DFT-r2SCAN run on CaGe2O5 (110) in P-1 finished: adsorption energy of H2O at a cation site = -0.89 eV, adsorption energy of NH3 at a cation site = -0.92 eV, adsorption energy difference (H2O minus NH3) at a metal or metalloid cation site = 0.02 eV